First-principles data

compound & symmetry & method & density [g/cm³] & energy above competing phases [meV/atom] & cohesive energy [eV/atom] \\
\hline
KCu2VSe4 & Ama2 & r2SCAN & 4.46 & -4 & 3.75 \\